Simulation summary

Ir3Cr (Pm-3m), Cr and Ir on each other's sites, charge: 0
functional: DFT (r2SCAN)
energy to exchange two nearby atoms: 0.97 eV

NpFr2I6 (Fm-3m)
functional: r2SCAN+rVV10
sizes of spin moments (with spin-orbit coupling, Np): 2.99 μB

BeB2CN4 (0 0 1) surface (P1)
functional: r2SCAN+rVV10
surface energy: 0.21 J/m2

stannite Cu2CdSnTe4(101)/tetragonal Zr3GeO8(101)
functional: r2SCAN+rVV10 with HSE06 band edges
valence offset (film less substrate): 3.59 eV
conduction offset (film less substrate): -1.62 eV

Os4Na3O12 (Im-3)
functional: a learned potential, on slabs that it relaxed and DFT didn't
mean surface energy of the equilibrium shape, from slabs that a learned potential relaxed and DFT didn't: 1.23 J/m²
share of the equilibrium shape on its main form of face, from slabs that a learned potential relaxed and DFT didn't: 48 %
flatness of the equilibrium shape, from slabs that a learned potential relaxed and DFT didn't: 1
elongation of the equilibrium shape, from slabs that a learned potential relaxed and DFT didn't: 1
sphericity of the equilibrium shape, from slabs that a learned potential relaxed and DFT didn't: 0.97

Ba2OI2 (Ibam), electrons
functional: r2SCAN + spin-orbit coupling
highest power factor over relaxation time (300 K): 3.2 ×10¹⁰ W/(m K² s)
highest power factor over relaxation time (600 K): 8.8 ×10¹⁰ W/(m K² s)
highest power factor over relaxation time (900 K): 16 ×10¹⁰ W/(m K² s)

Sn2YBaSe (P4/nmm)
functional: r2SCAN+rVV10
volume: 30.2 Å³/atom

IrGaCaO6 (P-31c), temperature: 300 K
functional: DFT (r2SCAN)
median free path (heat carriers): 26 nm
median speed (heat carriers): 2.6 km/s
median lifetime (heat carriers): 9.8 ps